Simulation summary

[PET-OMAD-S (machine-learned potential)] cubic WHf (Fd3̄m, No. 227): volume of the conventional unit cell (16 atoms) = 283.8 Å³
[DFT-r2SCAN] triclinic Sr₇Ru₁₂O₄₀ (P1̄, No. 2): volume of the conventional unit cell (59 atoms) = 826.0 Å³
[DFT-r2SCAN] trigonal Os₂RaO₆ (P3̄1m, No. 162): volume of the conventional unit cell = 142.5 Å³, number of formula units Z = 1
[optPBE-vdW] triclinic Rb₂AsPS₄ (P1, No. 1): volume of the conventional unit cell (8 atoms) = 249.2 Å³, volume per atom = 31.14 Å³
[PET-OMat-S (machine-learned potential)] Sr2MgAu (Amm2): volume of the conventional unit cell = 271.4 Å³, number of formula units Z = 2, volume per atom = 33.92 Å³
[MACE-MPA-0 (machine-learned potential)] tetragonal Al₄Ni₅Ta (P4/mmm, No. 123): volume of the conventional unit cell = 124.4 Å³, number of atoms in the cell = 10, volume per atom = 12.44 Å³
[SevenNet-l3i5 (machine-learned potential)] tetragonal ordered W₀.₅Mo₀.₅O₃ (P4cc, No. 103): volume of the conventional unit cell (16 atoms) = 230.0 Å³, volume per atom = 14.38 Å³
[DFT-r2SCAN] rhombohedral Mn₂Se₃ (R3̄, No. 148): volume of the conventional unit cell (hexagonal axes, Z = 6) = 642.9 Å³